DFT results

Calculations on Sr4Cu5O10 (space group P-1) with r2SCAN+rVV10 yield a unit cell volume (19 atoms) of 259.4 Å³.
With PET-OMat-S (machine-learned potential), we obtain for LaRuC2 (space group P41) a unit cell volume of 242.5 Å³ and a number of formula units Z of 4.
With PBE, we obtain for nickelous oxide (space group P42/mnm) a unit cell volume of 95.39 Å³, a number of formula units Z of 4 and a volume per atom of 11.92 Å³.
With r2SCAN, we obtain for Li2CaAu4 (space group I4/mmm) a unit cell volume (Z = 2) of 259.7 Å³.
Calculations on B3N2As (space group P3m1) with PBEsol yield a unit cell volume of 49.03 Å³, a number of formula units Z of 1 and a volume per atom of 8.172 Å³.
With rev-vdW-DF2, we obtain for Cu2Al2Se3Te (space group Pm) a unit cell volume of 190.7 Å³ and a number of formula units Z of 1.
With HSE06, we obtain for ZrTa (space group P4/nmm) a unit cell volume of 82.59 Å³ and a number of formula units Z of 2.
With r2SCAN+D3(BJ)-ATM, we obtain for YAlGa (space group P-6m2) a unit cell volume (Z = 1) of 60.64 Å³ and a volume per atom of 20.21 Å³.